Q: What does r²SCAN give for monoclinic YCuGe3 (yttrium copper germanide) (P2/m, #10)?
A: The imaginary part of the interband dielectric function at 3 eV is 18 and the imaginary part of the interband dielectric function at 5 eV is 8.5.